First-principles data

DFT (r2SCAN) run on orthorhombic Cu3Au4Ga (Cmmm) finished: energy above the hull (EAH) = 70 meV/atom, energy of cohesion = 3.55 eV/atom, electronic DOS g(EF) = 0.29 per eV per atom, band value of the electronic specific heat coefficient = 5.52 mJ/(mol K²), volumetric mass density = 13.71 g/cc, ΔEf with SOC = -0.030 eV/atom
DFT (r2SCAN) run on Ti2FeAu (P4/mmm) finished: energy above the hull (EAH) = 33 meV/atom, energy of cohesion = 4.69 eV/atom, electronic DOS g(EF) = 0.71 per eV per atom, band value of the electronic specific heat coefficient = 6.64 mJ/(mol K²), volumetric mass density = 9.44 g/cc, ΔEf with SOC = -0.345 eV/atom
DFT (r2SCAN) run on tetragonal Zr12CuIn3 (P4/mmm) finished: energy above the hull (EAH) = 44 meV/atom, energy of cohesion = 5.16 eV/atom, electronic DOS g(EF) = 0.95 per eV per atom, band value of the electronic specific heat coefficient = 36.0 mJ/(mol K²), volumetric mass density = 7.19 g/cc
r²SCAN+rVV10 run on monoclinic KPu4S8 (C2/m) finished: energy above the hull (EAH) = 114 meV/atom, energy of cohesion = 4.88 eV/atom, electronic DOS g(EF) = 0.88 per eV per atom, band value of the electronic specific heat coefficient = 26.9 mJ/(mol K²), volumetric mass density = 5.03 g/cc, ΔEf with SOC = -1.792 eV/atom
r²SCAN+rVV10 run on monoclinic K2UPuTe4 (P2/m) finished: energy above the hull (EAH) = 0.0 meV/atom, energy of cohesion = 4.06 eV/atom, electronic DOS g(EF) = 0.27 per eV per atom, band value of the electronic specific heat coefficient = 5.12 mJ/(mol K²), volumetric mass density = 6.06 g/cc, ΔEf with SOC = -1.329 eV/atom
DFT (r2SCAN) run on hexagonal Mg3HfZr (P63mc) finished: energy above the hull (EAH) = 107 meV/atom, energy of cohesion = 3.34 eV/atom, electronic DOS g(EF) = 0.66 per eV per atom, band value of the electronic specific heat coefficient = 7.75 mJ/(mol K²), volumetric mass density = 5.14 g/cc, ΔEf with SOC = 0.095 eV/atom
r²SCAN+rVV10 run on rocksalt gadolinium antimonide (GdSb) finished: energy above the hull (EAH) = 0.0 meV/atom, energy of cohesion = 4.90 eV/atom, electronic DOS g(EF) = 0.12 per eV per atom, band value of the electronic specific heat coefficient = 0.54 mJ/(mol K²), volumetric mass density = 7.64 g/cc, ΔEf with SOC = -1.361 eV/atom [experimental value: formation enthalpy = -65.5 kcal/mol (NaCl type)]
DFT (r2SCAN) run on tetragonal Ta5Rh4Pt (P4/mmm) finished: energy above the hull (EAH) = 27 meV/atom, energy of cohesion = 7.26 eV/atom, electronic DOS g(EF) = 0.70 per eV per atom, band value of the electronic specific heat coefficient = 16.4 mJ/(mol K²), volumetric mass density = 15.97 g/cc, ΔEf with SOC = -0.539 eV/atom
DFT (r2SCAN) run on monoclinic ordered Sn0.2Ge0.8Se (C2/m) finished: energy above the hull (EAH) = 99 meV/atom, energy of cohesion = 3.32 eV/atom, electronic DOS g(EF) = 0.002 per eV per atom, band value of the electronic specific heat coefficient = 0.010 mJ/(mol K²), volumetric mass density = 5.74 g/cc, ΔEf with SOC = -0.179 eV/atom
DFT (r2SCAN) run on monoclinic Ca6Au2P (P21/c) finished: energy above the hull (EAH) = 83 meV/atom, energy of cohesion = 3.25 eV/atom, electronic DOS g(EF) = 0.43 per eV per atom, band value of the electronic specific heat coefficient = 9.18 mJ/(mol K²), volumetric mass density = 3.92 g/cc, ΔEf with SOC = -0.732 eV/atom
DFT (r2SCAN) run on monoclinic CeVOTe2 (C2/m) finished: energy above the hull (EAH) = 44 meV/atom, energy of cohesion = 5.06 eV/atom, electronic DOS g(EF) = 0.64 per eV per atom, band value of the electronic specific heat coefficient = 7.60 mJ/(mol K²), volumetric mass density = 6.79 g/cc, ΔEf with SOC = -1.848 eV/atom
DFT (r2SCAN) run on Nb5GaGe2 (I4/mcm) finished: energy above the hull (EAH) = 0.0 meV/atom, energy of cohesion = 5.87 eV/atom, electronic DOS g(EF) = 0.61 per eV per atom, band value of the electronic specific heat coefficient = 11.60 mJ/(mol K²), volumetric mass density = 8.45 g/cc